First-principles data

According to the Wannier-Mott model (on r²SCAN's masses and permittivity), vacancy-ordered double perovskite Cs2PtBr6 has an exciton binding energy in the hydrogenic Wannier model of 0.420 eV and an effective Bohr radius of the Mott-Wannier exciton of 4.5 Å. According to the Wannier-Mott model (on r²SCAN's masses and permittivity), LuAgSe2 [R-3m, rhombohedral] has an exciton binding energy in the hydrogenic Wannier model of 0.075 eV and an effective Bohr radius of the Mott-Wannier exciton of 12.4 Å. According to the Wannier-Mott model (on r²SCAN's masses and permittivity), Li3BaCd2P3 [R3m, rhombohedral] has an exciton binding energy in the hydrogenic Wannier model of 0.015 eV and an effective Bohr radius of the Mott-Wannier exciton of 53.1 Å.